According to r²SCAN+U, Fe(SeO4)F (P-1) has a shear elastic modulus of 30.8 GPa, a modulus of elasticity of 76.9 GPa, a ν of 0.25, a volumetric mass density of 3.88 g/cm³, a bulk modulus of elasticity of 48.1 GPa and an A_U of 2.6.
Experiment gives FePt3 (Cu3Au type, Pm-3m) at ambient pressure an ordered moment of 3.3 μB (for Fe, atomically ordered, neutron diffraction). At the MVS level, isoferroplatinum (FePt3) (at p = 7.5 GPa) (remark: not the ground state) shows a density of states within about 0.2 eV of the Fermi energy of 0.613 states/eV per atom, a ⟨v_F⟩ of 4.469 10⁵ m/s, an electron spin polarization in an energy window around E_F of -55.38 % and a max. atomic spin moment m_s of 3.476 Bohr magnetons.
According to r²SCAN+U shifted to the HSE06 gap, FeInGaO4 (Imma) has a RI at 589 nm (along a) of 2.06, a n (E ∥ b, λ = 589 nm) of 2.08 and an index of refraction along c at a wavelength of 589 nm of 2.07.
According to r²SCAN+rVV10, TaNbSe4 (P-6m2) has an ab-plane effective electron mass of 1.7 mₑ and a c-axis electron effective mass of 8.9 mₑ.
At the GW (G0W0@r²SCAN) level, Au2Cu2TiS4 (I-42m) shows a computed energy gap of 1.3 eV.
At the the study of a defect (r²SCAN, along one configuration coordinate) level, Mn on Ti's site in Pb5Zr3Ti2O15 (Cm) shows a full width at half height of the defect luminescence band at 300 K of 0.68 eV and a Huang-Rhys factor of the defect of 20.2.
According to DFT-r2SCAN, Ag2BeGeS4 (I-4) (remark: without LO-TO splitting) has a highest optical phonon frequency at Γ of 512 1/cm.
According to r²SCAN+U, ZnCoSi2O6 (C2/c) (300 K) has a κ_lat of 5.9 W/mK, a κ_L (isotopically pure) of 5.9 W/mK, a lattice contribution to the thermal conductivity with 100 nm grains of 4.1 W/mK, a lattice thermal diffusivity α_L of 2.3 mm²/s, a C_V per unit volume of 2.53 MJ/(m³ K) and a specific-heat-weighted anharmonic phonon linewidth in percent of frequency of 2.1.
According to DFT-r2SCAN, LaPtAl (P-62m) has a formation energy from the elements of -1.1 eV atom⁻¹.
At the DFT-r2SCAN level, Y4InSnO (Cmcm) shows an atomic volume of 25 A^3/atom.
At the r²SCAN+rVV10 level, Sr4SbAsO (I4mm) (remark: without LO-TO splitting) shows a highest optical phonon frequency at Γ of 331 1/cm.
At the DFT-r2SCAN level, MgIrF6 (R-3) shows an ab-plane effective electron mass of 23 mₑ and a c-axis electron effective mass of 8.7 mₑ.